Calculated properties

Cr₅F₃₀HgSc₅ (space group P1, #1)
functional: r2SCAN+U
remark: the magnetic order is undecided
total magnetic moment per formula unit: 3.00 μB

NbO₄Ru (space group F222, #22)
functional: DFT-r2SCAN
remark: another spin order may be lower
magnetic moment per formula unit: 0.98 μB

Zn4In2As3I5 (space group Pmm2)
functional: r2SCAN+rVV10
net moment per formula unit: 0.00 μB

O₄TiV (space group C222₁, #20)
functional: DFT-HSE06
net magnetic moment: 1.00 μB/formula unit

Cd₂FeI₆ (space group P-31m, #162)
functional: r2SCAN+rVV10
total magnetic moment: 0.00 μB/formula unit

GaGeMn₂Sc (space group I4mm, #107)
functional: DFT-r2SCAN
magnetic moment per formula unit: 0.00 μB

GaPtTm (space group Pnma, #62)
functional: DFT-r2SCAN
remark: 4f moments left out
M_tot per f.u.: 0.00 μ_B

Ca2PF (space group P21/c)
functional: DFT-r2SCAN
magnetic moment: 0.00 μB/formula unit

CoMn₉N₁₂Zn₂ (space group P-3m1, #164)
functional: DFT-r2SCAN
net moment: 10.88 μB/formula unit

SbY₃ (space group P6₃/mmc, #194)
functional: DFT-PBE
net magnetic moment: 1.1 μB/formula unit

ClNd₄O₄P (space group P-3m1, #164)
functional: DFT-r2SCAN
remark: 4f moments left out
M_tot per f.u.: 0.00 μ_B

Co₄CuFePd₃Pt₃ (space group Pm, #6)
functional: HISS
remark: doubtful: the cell isn't fully relaxed; another spin order may be lower
net moment per formula unit: 14.61 μB

LiCl (space group P63mc)
functional: DFT-r2SCAN
magnetic moment: 0.00 μB/formula unit

IMnSbSe₂ (space group C2/m, #12)
functional: DFT-HSE06
remark: other calculations of this phase find no net moment
total spin moment: 5.0 μB/formula unit

cesium titanium bromide (space group Fm-3m, #225)
functional: DFT-PBE
magnetic moment: 0.00 μB per formula unit

MnNi₅ (space group P2/m, #10)
functional: DFT-HSE06
total spin moment per formula unit: 7.85 μB